Simulation summary

K$_2$Li$_3$F$_5$ [#38] | DFT-r2SCAN | cell volume 260.8 Å³ | number of formula units Z 2
ordered Hg$_{0.2}$Mg$_{0.8}$S [#82] | DFT-r2SCAN | unit cell volume 464.0 Å³ | number of atoms in the cell 20 | volume per atom 23.20 Å³
baria [#129] | DFT-r2SCAN | volume of the conventional unit cell (4 atoms) 82.00 Å³
PmBr$_2$Cl [#63] | r2SCAN+rVV10 | unit cell volume 452.8 Å³ | number of atoms in the cell 16